DFT results

Formula, Space group, Theory, Remark, Result
Bi₂AlS₄I, C2/m, DFT-PBEsol, -, density 5.722 g/cm³; mean distance to the nearest neighbour 2.597 Å; lattice constant a 11.96 Å; lattice constant b 3.807 Å; lattice constant c 10.00 Å; β of the conventional cell 116.8 °
amorphous Bi₂O₃, -, r²SCAN+rVV10, a learned potential made the glass, density 8.29 g/cm³
K2NiP2, Cmcm, DFT-r2SCAN, -, density 2.71 g/cm³; energy above competing phases -35 meV/atom; cohesive energy 3.21 eV/atom
SrEr₂O₄, Pnma, DFT-r2SCAN, -, density 8.13 g/cm³; energy above competing phases -17 meV/atom